Simulation summary

Bi4S3Te3 [Cm] was studied in r2SCAN+D3(BJ), where its unit cell volume equals 604.3 Å³, its number of formula units Z equals 2 and its volume per atom equals 30.21 Å³. MgSiO3 [R3c] was studied in r2SCAN, where its unit cell volume (hexagonal axes, 30 atoms) equals 250.8 Å³ and its volume per atom equals 8.360 Å³. Within HSE03, CaPtP [Pmc21] is found to have a volume of the unit cell (12 atoms) of 237.1 Å³. tetragonal titanium nickel silicide TiNi14Si [P4/mmm] was studied in r2SCAN, where its cell volume V (Z = 1) equals 171.7 Å³. trigonal Sn3S5Se [P3m1] was studied in r2SCAN+rVV10, where its unit-cell volume equals 211.8 Å³ and its number of formula units Z equals 1. the gallium antimonide GaSb was studied in vdW-DF2, where its cell volume (8 atoms) equals 270.2 Å³ and its volume per atom equals 33.77 Å³. C14 Laves phase NbFe2 [P63/mmc] was studied in PBEsol (remark: doubtful), where its cell volume (12 atoms) equals 149.4 Å³. triclinic C8H10S2 [P1] was studied in r2SCAN+D4, where its cell volume equals 205.2 Å³, its number of formula units Z equals 1 and its volume per atom equals 10.26 Å³.